When hexagonal Nb₆InTe₃Se₅ [P-6] is calculated with r²SCAN, the reflectance (450 nm) is 42 %, the reflectance (550 nm) is 44 %, the reflectance (633 nm) is 45 % and the reflectance (650 nm) is 45 %.
We ran r²SCAN on orthorhombic CuSc₃ [Immm] and found that its reflectance (450 nm) is 44 %, its reflectance (550 nm) is 49 %, its reflectance (633 nm) is 47 % and its reflectance (650 nm) is 48 %.
When tetragonal PtNi₈Si₄B₂ [I-42m] is calculated with r²SCAN, the reflectance (450 nm) is 47 %, the reflectance (550 nm) is 50 %, the reflectance (633 nm) is 52 % and the reflectance (650 nm) is 52 %.
When orthorhombic Pt₂HfMg [Cmcm] is calculated with r²SCAN, the reflectance (450 nm) is 34 %, the reflectance (550 nm) is 56 %, the reflectance (633 nm) is 68 % and the reflectance (650 nm) is 70 %.
We ran r²SCAN on monoclinic AgSb [C2/m] and found that its reflectance (450 nm) is 55 %, its reflectance (550 nm) is 51 %, its reflectance (633 nm) is 49 % and its reflectance (650 nm) is 50 %.
We ran r²SCAN on monoclinic AlCo₃Si₅ [C2/c] and found that its reflectance (450 nm) is 32 %, its reflectance (550 nm) is 31 %, its reflectance (633 nm) is 48 % and its reflectance (650 nm) is 52 %.
When hexagonal AlPd₂Sc [P6₃/mmc] is calculated with r²SCAN, the reflectance (450 nm) is 45 %, the reflectance (550 nm) is 34 %, the reflectance (633 nm) is 49 % and the reflectance (650 nm) is 53 %.
When BaCa2Pt7B2 [R-3m] is calculated with r²SCAN, the reflectance (450 nm) is 49 %, the reflectance (550 nm) is 55 %, the reflectance (633 nm) is 60 % and the reflectance (650 nm) is 61 %.
We ran r²SCAN on monoclinic Al₂Pd₈Te [C2/m] and found that its reflectance (450 nm) is 48 %, its reflectance (550 nm) is 55 %, its reflectance (633 nm) is 56 % and its reflectance (650 nm) is 56 %.
When orthorhombic ZnRhNb₂ [Pmmm] is calculated with r²SCAN, the reflectance (450 nm) is 53 %, the reflectance (550 nm) is 58 %, the reflectance (633 nm) is 62 % and the reflectance (650 nm) is 62 %.
We ran r²SCAN on orthorhombic Ni₅BaSi₂ [Immm] and found that its reflectance (450 nm) is 50 %, its reflectance (550 nm) is 55 %, its reflectance (633 nm) is 59 % and its reflectance (650 nm) is 60 %.
We ran r2SCAN+rVV10 on CaZnBi2 [I4/mmm] and found that its reflectance (450 nm) is 62 %, its reflectance (550 nm) is 47 %, its reflectance (633 nm) is 43 % and its reflectance (650 nm) is 42 %.
We ran r²SCAN on orthorhombic Zn₆Zr₅Mg [Immm] and found that its reflectance (450 nm) is 53 %, its reflectance (550 nm) is 54 %, its reflectance (633 nm) is 55 % and its reflectance (650 nm) is 56 %.
When orthorhombic In₃ZnLa₂ [Pmm2] is calculated with r²SCAN, the reflectance (450 nm) is 47 %, the reflectance (550 nm) is 49 %, the reflectance (633 nm) is 56 % and the reflectance (650 nm) is 57 %.
When monoclinic Ni₃Sb₂Se₂ [C2/m] is calculated with r²SCAN, the reflectance (450 nm) is 50 %, the reflectance (550 nm) is 57 %, the reflectance (633 nm) is 60 % and the reflectance (650 nm) is 61 %.
When cubic Y₄GeAs₃ [Pm-3m] is calculated with r²SCAN, the reflectance (450 nm) is 30 %, the reflectance (550 nm) is 31 %, the reflectance (633 nm) is 32 % and the reflectance (650 nm) is 33 %.
When Co3Ru [P-6m2] is calculated with r²SCAN, the reflectance (450 nm) is 70 %, the reflectance (550 nm) is 71 %, the reflectance (633 nm) is 73 % and the reflectance (650 nm) is 73 %.
We ran r²SCAN on hexagonal SnAgSc [P-62m] and found that its reflectance (450 nm) is 52 %, its reflectance (550 nm) is 49 %, its reflectance (633 nm) is 53 % and its reflectance (650 nm) is 52 %.
We ran r²SCAN on Y4Ru2Au [R-3m] and found that its reflectance (450 nm) is 49 %, its reflectance (550 nm) is 54 %, its reflectance (633 nm) is 60 % and its reflectance (650 nm) is 61 %.
When tetragonal Au₅Mg₄Y [P4/mmm] is calculated with r²SCAN, the reflectance (450 nm) is 76 %, the reflectance (550 nm) is 77 %, the reflectance (633 nm) is 74 % and the reflectance (650 nm) is 74 %.
When orthorhombic AlCa₄Ge₃ [Pmm2] is calculated with r²SCAN, the reflectance (450 nm) is 47 %, the reflectance (550 nm) is 39 %, the reflectance (633 nm) is 38 % and the reflectance (650 nm) is 38 %.
We ran r²SCAN on orthorhombic HgAgSr₂ [Amm2] and found that its reflectance (450 nm) is 49 %, its reflectance (550 nm) is 66 %, its reflectance (633 nm) is 70 % and its reflectance (650 nm) is 71 %.
We ran r²SCAN on orthorhombic VSc₂C₃ [Pbam] and found that its reflectance (450 nm) is 36 %, its reflectance (550 nm) is 37 %, its reflectance (633 nm) is 40 % and its reflectance (650 nm) is 40 %.
We ran r²SCAN on L12-ordered CuPt₃ and found that its reflectance (450 nm) is 68 %, its reflectance (550 nm) is 75 %, its reflectance (633 nm) is 73 % and its reflectance (650 nm) is 73 %.